Simulation summary

At the r²SCAN+rVV10 level, amorphous 60In2O3–40SnO2 (mol%) (remark: a learned potential made the glass) shows a vibrational entropy at 300 K of 2.63 k_B per atom and a zero-point energy of 62.2 meV/atom. At the PBEsol+DMFT level, AgVS2 (space group P63/mmc) shows a Sommerfeld constant of 5.840 mJ/(mol K²). At the r2SCAN level, Ca2LaPdPt2Sn3 (space group Amm2) shows an E_above_hull of 30 meV/atom, a cohesive energy (E_coh) of 4.68 eV/atom, a N(EF) of 0.50 per eV per atom, an unrenormalised electronic heat capacity coefficient of 10.62 mJ/(mol K²), a crystallographic density Dx of 8.69 g/cm3 and a formation energy per atom including spin-orbit coupling of -0.956 eV/atom. At the r2SCAN level, Sc3Zr (space group P4/mmm) shows a lowest zone-center optical phonon frequency (negative if imaginary) of 99.30 cm-1, a linear CTE α_avg (300 K) of 7.691 ×10⁻⁶ K⁻¹, a Grüneisen constant γ at 300 K of 0.825, a molar heat capacity at constant pressure and 300 K of 100.40 J/(mol K) and a standard entropy at 298.15 K of 147.08 J/(mol K). According to r2SCAN, Li3Sc2HfS6 (space group C2/m) has an E_above_hull of 10 meV/atom, a cohesive energy (E_coh) of 4.99 eV/atom, a N(EF) of 0.29 per eV per atom, an unrenormalised electronic heat capacity coefficient of 8.3 mJ/(mol K²), a crystallographic density Dx of 3.77 g/cm3 and a formation energy per atom including spin-orbit coupling of -1.914 eV/atom. At the PBEsol+DMFT level, TiMoCo6 (space group P4/mmm) (constrained to the TiMoRu6 lattice) shows a Sommerfeld constant of 57.712 mJ/(mol K²). At the r2SCAN level, Th2N2Se (space group P-3m1) shows a Cv (T = 50 K) of 30.5 J/(mol K), a Cv (T = 100 K) of 62.5 J/(mol K), a Cv (T = 200 K) of 93.5 J/(mol K), a Cv (T = 298 K) of 107.0 J/(mol K), a Cv (T = 600 K) of 119.5 J/(mol K) and a Cv (T = 1000 K) of 123.0 J/(mol K). According to r2SCAN, TiNbZn (space group P4/nmm) has an E_above_hull of 98 meV/atom, a cohesive energy (E_coh) of 4.27 eV/atom, a N(EF) of 0.70 per eV per atom, an unrenormalised electronic heat capacity coefficient of 4.95 mJ/(mol K²) and a crystallographic density Dx of 6.93 g/cm3.